Computed values

According to r2SCAN meta-GGA, TiNiIr (P6₃/mmc, hexagonal) has a plasma energy ħω_p of 4.2 eV, a Fermi velocity v_F (rms) of 0.36 ×10⁶ m/s, a total DOS at the Fermi level (both spins) of 0.68 per eV per atom, a total e–ph coupling constant of 0.40, an electron–phonon transport coupling constant λ_tr of 0.41 and an energy below which phonons contribute 50% of the transport coupling constant λ_tr of 19 meV.

According to r2SCAN meta-GGA, VNi₉Sn₂ (P4/mmm, tetragonal) has a real part ε_1 of the complex permittivity for 633 nm light of -10 and an imaginary dielectric function ε_2(633 nm) of 27.

At the GAM level, Ni-site Pd (Pd_Ni) in Ni₂SiO₄ spinel (1 of 8 replaced) (remark: doubtful) shows a net μ_spin per cell of 12 Bohr magnetons.

According to r2SCAN meta-GGA, CeHPo (P6̄m2, hexagonal) has a CBM effective mass of 11.00 m0.

At the r2SCAN + SOC level, electron carriers in Ba(OH)₂·3H₂O (Pnma, orthorhombic) shows a maximum S²σ/τ at 300 K of 2.8 ×10¹⁰ W/(m K² s), a maximum S²σ/τ at 600 K of 7.9 ×10¹⁰ W/(m K² s) and a maximum S²σ/τ at 900 K of 15 ×10¹⁰ W/(m K² s).

According to r2SCANh, Ba₈CuZn₇As₈F₈ (I4̄m2, tetragonal) has a net magnetization of 0.00 Bohr magnetons per atom.

At the DFT (PBEsol) level, Sr₂PtZn (Amm2, orthorhombic) shows an atomic volume of 27.6 Å³/atom.

According to r2SCAN+rVV10, C₁₅H₁₄ClN₃O₅ (P1̄, triclinic) has a N 2p orbital occupancy per atom of 2.8, an occupied N 2p band centre relative to the VBM of -5.85 eV, a Cl 3p orbital occupancy per atom of 5.0 and an occupied Cl 3p band centre relative to the VBM of -3.44 eV.

At the r2SCAN+rVV10 level, In2GaAs3 (P3m1) shows a formation energy per atom of -0.36 eV per atom.

According to r2SCAN meta-GGA, BaBiO(BO₃) (Pnma, orthorhombic) has a mass density of 6.46 g/cm^3, an E_compound − E_competing phases of -16 meV per atom and a cohesive energy of 5.52 eV per atom.

At the r2SCAN+U level, LiFePO4 (Pnma) (at 300 K) shows a third-order anharmonic force in classically sampled thermal configurations as a percent of the harmonic force of 14 and a coherences' conductivity κ_C as a percentage of total lattice thermal conductivity of 15.

At the HSE06 hybrid DFT level, K₂AgPdF₆ (Fm3̄m, cubic) shows a calculated band gap in one spin channel of 3.35 eV.

At the HSE06 hybrid DFT level, Li5UO5 (C2/m) shows a calculated min. direct gap of 3.90 eV.

At the r2SCAN meta-GGA level, Ag₄PaF₁₀ (I4/m, tetragonal) shows a calculated band gap of the insulating spin channel of 2.61 eV.

At the r2SCAN meta-GGA level, Sc₃NbMn₈ (P1, triclinic) shows an average volume of scandium atoms by Bader partitioning of 11.8 Å³, an average volume of niobium atoms by Bader partitioning of 19.5 Å³ and an average volume of manganese atoms by Bader partitioning of 17.6 Å³.

According to r2SCAN+rVV10, SiCN:H glass (49 at.% Si, 12 at.% C, 15 at.% N and 24 at.% H, ρ = 2.322 g/cm³) (remark: a learned potential made the glass; this method failed its lab check; its conductivities tend to be low) has a harmonic (Allen-Feldman) thermal conductivity at 100 K of 0.362 W/(m·K), a harmonic (Allen-Feldman) thermal conductivity at 150 K of 0.509 W/(m·K), a harmonic (Allen-Feldman) thermal conductivity at 200 K of 0.605 W/(m·K), a harmonic (Allen-Feldman) thermal conductivity at 250 K of 0.669 W/(m·K), a harmonic (Allen-Feldman) thermal conductivity at 400 K of 0.768 W/(m·K) and a harmonic (Allen-Feldman) thermal conductivity at 500 K of 0.799 W/(m·K).